Calculated properties

| compound | symmetry | theory | result |
|---|---|---|---|
| C10H6Cl4CuI2N2 | C2/m | r2SCAN+rVV10 | n(H 1s) per atom summed over filled states 0.7; occupied H 1s band center relative to the valence band maximum -6.25 eV; n(I 5p) per atom summed over filled states 4.9; occupied I 5p band center relative to the valence band maximum -1.49 eV; n(Cl 3p) per atom summed over filled states 5.3; occupied Cl 3p band center relative to the valence band maximum -2.36 eV |
| Ca2Ni3O8 | C2/m | r2SCAN+U | n(Ni 3d) per atom summed over filled states 7.9; occupied Ni 3d band center relative to the valence band maximum -3.90 eV; n(O 2p) per atom summed over filled states 5.0; occupied O 2p band center relative to the valence band maximum -2.77 eV |
| intermetallic YAu2Zn6 | P4/mmm | r2SCAN meta-GGA | n(Y 4d) per atom summed over filled states 2.2; occupied Y 4d band center relative to the Fermi level -2.75 eV; n(Au 5d) per atom summed over filled states 9.7; occupied Au 5d band center relative to the Fermi level -5.17 eV; n(Zn 3d) per atom summed over filled states 10; occupied Zn 3d band center relative to the Fermi level -7.76 eV |
| Sr6CaZr(BO3)6 | R-3 | r2SCAN meta-GGA | n(Zr 4d) per atom summed over filled states 1.8; occupied Zr 4d band center relative to the valence band maximum -4.01 eV; n(B 2p) per atom summed over filled states 1.0; occupied B 2p band center relative to the valence band maximum -3.99 eV; n(O 2p) per atom summed over filled states 5.1; occupied O 2p band center relative to the valence band maximum -2.33 eV |
| intermetallic Ti2AgIn3 | P4/mmm | r2SCAN meta-GGA | n(In 5p) per atom summed over filled states 2.4; occupied In 5p band center relative to the Fermi level -3.37 eV |
| iron ruthenium rhodium germanide (FeRuRhGe) | F-43m | r2SCAN meta-GGA | n(Fe 3d) per atom summed over filled states 6.5; occupied Fe 3d band center relative to the Fermi level -4.23 eV; n(Ru 4d) per atom summed over filled states 7.6; occupied Ru 4d band center relative to the Fermi level -3.16 eV; n(Rh 4d) per atom summed over filled states 8.4; occupied Rh 4d band center relative to the Fermi level -3.69 eV |
| intermetallic K2ZnSn | Cmcm | r2SCAN meta-GGA | n(Sn 5p) per atom summed over filled states 4.0; occupied Sn 5p band center relative to the valence band maximum -1.25 eV |
| sodium cadmium protactinium oxide (Na4Cd3PaO8) | R-3m | r2SCAN meta-GGA | n(O 2p) per atom summed over filled states 5.0; occupied O 2p band center relative to the Fermi level -1.75 eV |
| LaRh2IrB | P4/mmm | r2SCAN meta-GGA | n(Ir 5d) per atom summed over filled states 7.9; occupied Ir 5d band center relative to the Fermi level -2.67 eV; n(B 2p) per atom summed over filled states 2.5; occupied B 2p band center relative to the Fermi level -4.43 eV |
| intermetallic ScPd8Sn2 | Immm | r2SCAN meta-GGA | n(Sn 5p) per atom summed over filled states 2.6; occupied Sn 5p band center relative to the Fermi level -3.81 eV |
| BaP4Te2 | Pnma | r2SCAN+rVV10 | n(Te 5p) per atom summed over filled states 4.6; occupied Te 5p band center relative to the valence band maximum -1.88 eV |
| La2Ir3PtAs4 | P-4m2 | r2SCAN meta-GGA | n(Pt 5d) per atom summed over filled states 8.8; occupied Pt 5d band center relative to the Fermi level -3.77 eV; n(As 4s) per atom summed over filled states 1.5; occupied As 4s band center relative to the Fermi level -12.13 eV; n(As 4p) per atom summed over filled states 3.4; occupied As 4p band center relative to the Fermi level -4.66 eV |